Computed values

LiNiFeO$_{4}$ in No. 15 was studied in r2SCAN+U, where its net magnetic moment equals 0.00 μB/formula unit.
ZnInAlGeN$_{4}$ in No. 82 was studied in r2SCANh, where its total spin moment equals 0.00 μB/formula unit.